Calculated properties

compound, symmetry, system, method, remark, result
BiSrSe2F, "P4/nmm, No. 129", "(111) surface, terminated by a half layer of F over Se, from the bulk band edges", r²SCAN+rVV10, -, surface electron affinity 4.31 eV
Cr2TeO6, P42/mnm, "(001) surface, ending in CrO2 over TeO2, from the bulk band edges", r²SCAN+U, -, surface electron affinity 3.25 eV
Ca2NbN3, C2/c, "(11-1) surface, ending in half a plane of Ca2N2 over CaNb, from the bulk band edges", r²SCAN, -, surface electron affinity 1.65 eV
GaLa2N3, "C2/c, No. 15", "(010) surface, terminated by 2 La over 2 N, from the bulk band edges", HSE, -, surface electron affinity 0.12 eV
BiAgCs2Br6, "Fm-3m, No. 225", "(110) surface, terminated by a half layer of Br over Cs2AgBiBr2, from the bulk band edges", r²SCAN+rVV10, -, surface electron affinity 4.24 eV
TaYbO4, "P2/c, No. 13", "(010) surface, terminated by 2 O over Yb, from the bulk band edges", HSE, -, surface electron affinity 4.22 eV
CaTiF6, -, "(001) film, about 8 Å thick, with Br for the outermost F", r²SCAN, -, electron affinity 4.89 eV
Sr3MnSn2O9, P-3m1, "(01-11) surface, ending in Sr3O3 over MnSn2O6, from the bulk band edges", HSE, -, surface electron affinity 2.56 eV
AlBa2LiS4, "P21/m, No. 11", "(100) surface, 13.7-Å-thick slab", vdW-DF3-opt2, -, surface electron affinity 3.54 eV
ZnCdTe2, "P-4m2, No. 115", "(001) surface, terminated by a half layer of Zn over Te, from the bulk band edges", r²SCAN+rVV10, -, surface electron affinity 3.88 eV
FeMnLiF6, "P321, No. 150", "(11-20) surface, terminated by a half layer of F over Li, from the bulk band edges", r²SCAN+U, -, surface electron affinity 4.97 eV
Be2ZnTe3, "Cc, No. 9", "(33-1) surface, terminated by Be2ZnTe3 over Be2ZnTe3, from the bulk band edges", r²SCAN, -, surface electron affinity 3.00 eV
Ni3Mg2O8, "C2/m, No. 12", "(001) surface, terminated by O over O and 2 Ni, from the bulk band edges", HSE, -, surface electron affinity 5.81 eV
MnHfSb2O8, Cmmm, "(130) surface, ending in half a plane of Sb over 2 O, from the bulk band edges", r²SCAN+U, -, surface electron affinity 4.58 eV
Cu2BeSnSe4, I-4, "(103) surface, ending in Sn over Se, from the bulk band edges", HSE, -, surface electron affinity 4.33 eV
MoTe2O7, "P21/c, No. 14", "(010) surface, terminated by O over O, Te, O and MoO, from the bulk band edges", r²SCAN, -, surface electron affinity 4.82 eV
Be2Si2As3P, "C2, No. 5", "(11-1) surface, terminated by BeSiAsP over SiAs, from the bulk band edges", HSE, -, surface electron affinity 4.09 eV
CdZnSe2, Pnma, "(015) surface, ending in Zn over Se, from the bulk band edges", HSE, -, surface electron affinity 4.12 eV
SiB3, Imma, "(110) surface, ending in half a plane of B over Si and 2 B, from the bulk band edges", r²SCAN, -, surface electron affinity 3.61 eV
Na2(NH3)2B12H12, P-3m1, "(0001) surface, ending in 3 H over N and 3 H, from the bulk band edges", HSE, -, surface electron affinity -0.39 eV
Cs3AlP2, P21/c, "(100) surface, ending in Cs over Cs and P, from the bulk band edges", r²SCAN+rVV10, -, surface electron affinity 0.71 eV
Ti4Y3O12, "Pnma, No. 62", "(100) surface, terminated by 2 O over Y and O, from the bulk band edges", HSE, -, surface electron affinity 2.50 eV
ZnErAsO, "P4/nmm, No. 129", "(101) surface, terminated by As over ZnO, from the bulk band edges", r²SCAN, 4f levels left out, surface electron affinity 3.37 eV
SnCd2SiP4, "I-4, No. 82", "(001) surface, terminated by a half layer of CdSn over 2 P, from the bulk band edges", r²SCAN, -, surface electron affinity 3.04 eV